First-principles data

Q: What does MACE-MPA-0 (machine-learned potential) give for YGaAl2N4 (space group Pm)?
A: The unit cell volume (8 atoms) is 101.5 Å³.

Q: What does MACE-MPA-0 (machine-learned potential) give for Be2Cd2STe3 (space group P-4m2)?
A: The conventional cell volume is 211.0 Å³ and the number of formula units Z is 1.

Q: What does WC give for V2Co3Ni (space group Cmmm)?
A: The volume of the unit cell (Z = 2) is 130.7 Å³.

Task: estimate the LDA result for FrFeF6 (space group R-3m).
Answer: unit cell volume (hexagonal axes) 376.7 Å³ and number of formula units Z 3